Calculated properties

GGA-PBE gives K2Mn2S3 (P21/m) a V/N of 26.3 Å^3/atom.
r2SCAN+rVV10 gives CuMo3Te3 (P63/m) a V/N of 24.4 Å^3/atom.